Ba₂LiAuAs₂ in P6̄m2, #187, ε_biax = +2% in the (101̄0) plane by DFT (PBEsol) (remark: without LO-TO splitting) -> ω_max(Γ) 354 cm⁻¹